DFT results

* CuAg2F4 (space group P2_1/c): PBE ΔE_f -1.2 eV/atom
* Mo2NbTi (space group Fm-3m): PBEsol (remark: doubtful) near-Fermi-level density of states (DOS, window half-width ≈ 0.2 eV) 1.091 states/eV per atom
* CdBa2Se3 (space group Pnma): r2SCAN ρ 5.45 g/cm3, signed distance to the hull of all other phases (positive above) -16 meV/atom, E_coh 3.98 eV/atom
* CrB-type CaSi: r2SCAN ρ_ph(300 K) along the best-conducting direction (r2SCAN) 23.69 μΩ-cm, resistivity anisotropy ρ_max/ρ_min (r2SCAN) 2.89, phonon-limited resistivity at 77 K from the Ziman formula (r2SCAN) 3.75 μΩ-cm, temperature coefficient of the phonon-limited resistivity at room temperature in r2SCAN 0.39 % per K, electron transport lifetime τ_tr at room temperature (Drude model, r2SCAN) 18.1 fs, r2SCAN plasma frequency 2.71 eV